Calculations on Pb2O(TeO3) (C2/m, #12) with r²SCAN yield a total magnetic moment per formula unit of 0.00 μB.
Calculations on ReO3-type UO3 with r²SCAN+U yield a total magnetic moment per formula unit of 0.00 μB.
With r²SCAN+rVV10, we obtain for NaGaO2 (R-3m) a total magnetic moment per formula unit of 0.00 μB.
With r²SCAN+U, we obtain for VICl2 (P-1) a total magnetic moment per formula unit of 0.00 μB.
With r²SCAN+D4, we obtain for Ge5Se6 (R-3m, #166) a total magnetic moment per formula unit of 0.00 μB.
With r²SCAN+rVV10, we obtain for InAl4Sb5 (Imm2, #44) a total magnetic moment per formula unit of 0.00 μB.
With r²SCAN, we obtain for Ti3Fe3SiAs2 (P-62m) a total magnetic moment per formula unit of 1.90 μB.
Calculations on Zr7TiCo2Ag6 (I4mm, #107) with r²SCAN (remark: doubtful: the cells may be in different spin or electronic states, so their differences needn't come from the stated change; another spin order may be lower) yield a total magnetic moment per formula unit of 1.62 μB.
Calculations on Ti3MoAl2 (P-3m1, #164) with r²SCAN yield a total magnetic moment per formula unit of 0.00 μB.
Calculations on BaPt2SnBi (P21/m) with r²SCAN yield a total magnetic moment per formula unit of 0.00 μB.
With PBE, we obtain for TaMnNi2 (I-4m2, #119) a total magnetic moment per formula unit of 3.06 μB.
With PBE, we obtain for InZr2F9 (P-3m1, #164) a total magnetic moment per formula unit of 0.00 μB.